Calculated properties

## BaPZn, slab cut parallel to the (010) plane, approximately 12 Å thick, indexed in the ordered unit cell, with Cd on the outermost Zn sites
PBEsol results
average nearest-neighbor distance: 2.703 Å
thickness between the outermost atoms: 10.94 Å
substituent–host nearest-neighbor distance in the film: 2.733 Å

## Cd$_3$HgSe$_3$Te (No. 156), lattice fixed to that of HgZn$_3$Se$_3$Te
r2SCAN results
average nearest-neighbor distance: 2.537 Å
⟨d⟩ from the Cd site to its 4 NNs: 2.536 Å

## GaLa$_2$Ni$_2$(100) surface (No. 127), slab thickness = 7.2 Å
r2SCAN results
average nearest-neighbor distance: 2.561 Å
film thickness (nucleus to nucleus): 6.579 Å
minimum interatomic distance: 2.496 Å

## TiNb3C2As2 (P3m1), (11-20) surface, 8.2 Å film
r2SCAN results
average nearest-neighbor distance: 2.246 Å
film thickness (nucleus to nucleus): 7.326 Å
minimum interatomic distance: 2.082 Å

## Ag2SnS2Se (Cmc21), (100) surface, 12.2 Å film
HSE06 results
average nearest-neighbor distance: 2.432 Å
film thickness (nucleus to nucleus): 10.47 Å
minimum interatomic distance: 2.366 Å

## Na$_2$Se$_2$Sr (No. 164), (11$\bar{2}$0) in-plane biaxial strain of +2%, no out-of-plane cell relaxation
HSE06 results
average nearest-neighbor distance: 2.956 Å
shortest Se nearest-neighbour distance: 2.891 Å
longest Se–neighbour distance in the first coordination sphere: 3.248 Å

## MnFe (R-3m), (11-20) surface, 6.1 Å film
PBEsol results
remark: doubtful
average nearest-neighbor distance: 2.408 Å
film thickness (nucleus to nucleus): 4.919 Å
minimum interatomic distance: 2.395 Å

## Si$_2$Ta (No. 63), lattice fixed to that of ZrSi$_2$
r2SCAN results
average nearest-neighbor distance: 2.606 Å
⟨d⟩ from the Ta site to its 10 NNs: 2.815 Å

## Nb2GaSn3 (Fdd2), on the lattice of Nb2Sn3Pb
r2SCAN results
average nearest-neighbor distance: 2.894 Å
⟨d⟩ from the Ga site to its 15 NNs: 3.408 Å

## MnSn$_2$ (No. 140), 120° magnetic spiral
PBEsol results
average nearest-neighbor distance: 2.732 Å

## A15 Mo(001) surface, slab thickness = 8.1 Å
r2SCAN results
average nearest-neighbor distance: 2.490 Å
film thickness (nucleus to nucleus): 7.165 Å
minimum interatomic distance: 2.310 Å

## Hf$_2$RuTi (No. 123), (001) in-plane biaxial strain of +1.5%, no out-of-plane cell relaxation
r2SCAN results
average nearest-neighbor distance: 2.860 Å
shortest Hf nearest-neighbour distance: 2.812 Å
longest Hf–neighbour distance in the first coordination sphere: 3.272 Å

## HfSnZr(100) surface (No. 129), slab thickness = 6.1 Å
r2SCAN results
average nearest-neighbor distance: 2.966 Å
film thickness (nucleus to nucleus): 4.329 Å
minimum interatomic distance: 2.884 Å

## C$_2$NSi$_3$W$_6$ (No. 3), (001) in-plane biaxial strain of +1%, no out-of-plane cell relaxation
r2SCAN results
average nearest-neighbor distance: 2.285 Å
shortest C nearest-neighbour distance: 2.180 Å
longest C–neighbour distance in the first coordination sphere: 2.208 Å

## Nb$_5$Ru(110) surface (No. 123), slab thickness = 4.5 Å
r2SCAN results
average nearest-neighbor distance: 2.618 Å
film thickness (nucleus to nucleus): 2.234 Å
minimum interatomic distance: 2.526 Å

## Ga$_3$Ir$_2$RhZr$_3$(10$\bar{1}$0) surface (No. 189), slab thickness = 18.6 Å
r2SCAN results
average nearest-neighbor distance: 2.638 Å
film thickness (nucleus to nucleus): 16.92 Å
minimum interatomic distance: 2.552 Å